Computed values

We ran rev-vdW-DF2 on 2H-niobium disulfide and found that its cell volume (6 atoms) is 113.5 Å³.

When Zr10Bi3Sb3 (space group P-62m) is calculated with DFT-r2SCAN, the unit cell volume (16 atoms) is 371.8 Å³.

We ran PET-OMat-S (machine-learned potential) on Ba4SbAs3 (space group P1) and found that its unit cell volume is 289.4 Å³ and its number of formula units Z is 1.

We ran DFT-r2SCAN on ZnO (space group Pbca) and found that its unit cell volume (16 atoms) is 197.8 Å³ and its volume per atom is 12.36 Å³.

When Mg2Co2Si (space group P4/mbm) is calculated with DFT-r2SCAN, the unit-cell volume is 139.9 Å³, the number of formula units Z is 2 and the volume per atom is 13.99 Å³.

We ran r2SCAN+rVV10 on GeZr3C3Sn (space group Pmm2) and found that its cell volume (Z = 1) is 150.0 Å³.

We ran MACE-MPA-0 (machine-learned potential) on FeCoPd (space group I4mm) (remark: doubtful: it relaxed to a cell whose proportions differ from the given one's by over 8%) and found that its volume of the conventional unit cell (Z = 2) is 78.30 Å³.

We ran DFT-HSE06 on LuS2 (space group P21/c) and found that its unit cell volume (12 atoms) is 230.4 Å³.

We ran DFT-r2SCAN on YAlGeO5 (space group Pbam) and found that its unit cell volume is 338.6 Å³, its number of atoms in the cell is 32 and its volume per atom is 10.58 Å³.

When CsMgSb (space group P4/nmm) is calculated with r2SCAN+rVV10, the unit-cell volume (Z = 2) is 214.1 Å³.

When MnCu2Ga (space group P4/mmm) is calculated with PET-OMat-S (machine-learned potential), the unit cell volume is 49.11 Å³ and the number of formula units Z is 1.

When Co4Ag3 (space group I4/mmm) is calculated with EAM (force field), the unit cell volume (14 atoms) is 193.8 Å³ and the volume per atom is 13.84 Å³.